Simulation summary

Formula; Space group; Method; Net moment [μB/formula unit]
Sc5GeTe4; C2/m; DFT (r2SCAN); 0.00
rhombohedral VSiF6; R-3; r²SCAN+U; 3.00